Q: What does DFT-PBEsol give for AuO<sub>2</sub>Y [P6<sub>3</sub>/mmc] (-1.5% uniaxial deformation along [11-20])?
A: The orientationally averaged effective hole mass (harmonic average) is 0.734 m0, the strain-induced change in total energy is 1.672 meV atom⁻¹ and the axial stress under uniaxial loading (tensile positive) is -2.061 GPa.

Task: estimate the r2SCAN+rVV10 result for Ga3B2P5 [Imm2].
Answer: orientationally averaged effective hole mass (harmonic average) 0.364 m0

Q: What does DFT-r2SCAN give for GeIrV [F-43m]?
A: The orientationally averaged effective hole mass (harmonic average) is 0.809 m0.

Q: What does rSCAN give for La2Se2HF [P-6m2]?
A: The orientationally averaged effective hole mass (harmonic average) is 1.001 m0.

Q: What does DFT (LDA) give for AsFO [P2<sub>1</sub>]?
A: The orientationally averaged effective hole mass (harmonic average) is 1.685 m0.

Q: What does DFT-PBEsol give for BaSrZrTiO6 [F-43m] (remark: doubtful)?
A: The orientationally averaged effective hole mass (harmonic average) is 1.189 m0.

Q: What does DFT-PBEsol give for CaZrO3 [Cmcm]?
A: The orientationally averaged effective hole mass (harmonic average) is 0.951 m0, the G<sub>VRH</sub> is 68.25 GPa, the Hill-averaged Young's modulus is 176.9 GPa, the VRH Poisson's ratio is 0.296, the polycrystalline longitudinal elastic wave velocity v<sub>l</sub> is 7.017 km/s and the aggregate shear-wave velocity V<sub>S</sub> is 3.776 km/s.
In experiments on CaZrO3 (Pnma), the Young's modulus is 180 GPa (ceramic).

Task: estimate the rev-vdW-DF2 result for HfS<sub>4</sub>Sn [P2<sub>1</sub>/m].
Answer: orientationally averaged effective hole mass (harmonic average) 0.611 m0

Task: estimate the r2SCAN+SOC result for BaCaSb<sub>2</sub>Zn [Cmc2<sub>1</sub>] (remark: doubtful: the gap is so narrow that the bands may be inverted).
Answer: orientationally averaged effective hole mass (harmonic average) 0.258 m0

Task: estimate the r2SCAN+SOC result for NaAcPb2S4 [I4/mmm].
Answer: orientationally averaged effective hole mass (harmonic average) 0.112 m0

Task: estimate the rev-vdW-DF2 result for PtS<sub>4</sub>Zr [P2/m].
Answer: orientationally averaged effective hole mass (harmonic average) 0.569 m0

Task: estimate the GLLB-SC result for Hf<sub>4</sub>S<sub>6</sub>Se<sub>4</sub>Sn [P3m1] (under 0.5 GPa pressure).
Answer: orientationally averaged effective hole mass (harmonic average) 0.375 m0

Q: What does LDA (VWN) give for CsSbSn [R3m] (remark: doubtful: the gap is so narrow that the bands may be inverted)?
A: The orientationally averaged effective hole mass (harmonic average) is 0.168 m0.

Task: estimate the OFR2 result for cubic BaCaSc₄O₈ [F4̄3m, cubic].
Answer: orientationally averaged effective hole mass (harmonic average) 1.871 m0

Q: What does DFT (LDA) give for Ba<sub>3</sub>SSe<sub>2</sub> [Immm]?
A: The orientationally averaged effective hole mass (harmonic average) is 0.445 m0.

Task: estimate the rVV10 result for a sheet of BiInSb2Se6 [Cm] (1 layer).
Answer: orientationally averaged effective hole mass (harmonic average) 0.832 m0